1. Lu$_2$Al$_2$GaN$_5$ (space group #166): SevenNet-l3i5 (machine-learned potential) (remark: without LO-TO splitting) highest optical phonon frequency at Γ 769 cm-1
2. Ti$_2$Rh$_2$CoCuAl$_2$ (space group #115): DFT-PBEsol density of states within about 0.4 eV of the Fermi energy 0.632 states/eV per atom, spin polarization near E$_F$ 15.98 %, largest local spin magnetic moment μ$_{spin}$ 0.956 μB
3. ordered YNi$_2$Ge$_{0.5}$Si$_{1.5}$ (space group #115): DFT-r2SCAN optical dielectric constant (real part, 633 nm) -2.7, imaginary permittivity ε″ at 633 nm 13
4. AgIrSbO$_6$ (space group #163): DFT-r2SCAN shear modulus G 29.8 GPa, modulus of elasticity 80.4 GPa, Poisson's ratio 0.35, crystallographic density D$_x$ 7.54 g/cm^3, bulk modulus (K) 66.8 GPa, universal anisotropy index (5G_V/G$_R$ + K$_V$/K$_R$ − 6) 4.0
5. Mg30HgZnSe31 (space group P4mm): r2SCAN+rVV10 E$_f$ -1.40 eV/atom
6. Rh$_2$IrGa$_4$ (space group #65): DFT-r2SCAN asymmetry parameter η of the Rh EFG tensor 0.49
7. La2SiTe (space group R-3m): r2SCAN+rVV10 EFG V$_{zz}$ (Te) -1.11 ×10²¹ V/m², asymmetry parameter η of the Te EFG tensor 0.00
8. Si3C (space group P-4m2): DFT-r2SCAN solar-weighted absorptance of an optically thick sample 70 %, visible light transmission (VLT) through a 10 nm film 63 %, width of the photon-energy range with hyperbolic dispersion 0.00 eV, average interband dielectric loss factor ε″ over the 800–2500 nm band 3.6
9. KCd$_4$AsP$_2$ (space group #166): DFT-HSE06 calculated VBM–CBM gap 0.56 eV
10. IrGe$_4$(0001) (P3$_1$21) on a HgCdO$_2$(100) (C2/m) substrate: r2SCAN+rVV10 shortest interatomic distance across the interface 1.75 Å
11. glassy Al$_{0.61}$Ba$_{0.39}$ON$_{0.2}$: r2SCAN with HSE06's shift (remark: a learned potential made the glass) calculated Tauc optical gap 4.126 eV, refractive index n at λ = 633 nm 1.827
12. MgLaZn(10$\bar{1}$0) slab (space group #189), 6.4 Å thick film: r2SCAN+SOC (remark: doubtful: it includes the strain energy of another functional's geometry) E$_{surf}$ 1.03 J m-2
13. Zr$_4$CuZn (space group #123): DFT-r2SCAN volume-normalized absorption cross section of a small nanosphere in water (400–700 nm) 13 μm²/μm³, volume-normalized absorption cross section of a small nanosphere in water (700–1350 nm) 4.6 μm²/μm³
14. CaNi4Sb12 (space group Im-3): DFT-r2SCAN occupation n_3d per Ni atom 8.9, Ni 3d-band center vs. E$_F$ (occupied states) -2.51 eV, occupation n_5s per Sb atom 1.8, Sb 5s-band center vs. E$_F$ (occupied states) -9.59 eV, occupation n_5p per Sb atom 3.3, Sb 5p-band center vs. E$_F$ (occupied states) -3.56 eV
15. NiAl(111) (Pm$\bar{3}$m) on a Bi$_4$Ge$_3$O$_{12}$(110) (I$\bar{4}$3d) substrate: r2SCAN+rVV10 (remark: this method failed a lab check: work of separation) ideal work of separation 2.40 J m-2
16. Y$_2$Pd$_4$ZnGe$_3$ (space group #115): DFT-r2SCAN elastic stiffness C11 174 GPa, elastic stiffness C12 79.0 GPa, elastic stiffness C13 115 GPa, elastic stiffness C33 172 GPa, elastic stiffness C44 39.6 GPa, elastic stiffness C66 25.8 GPa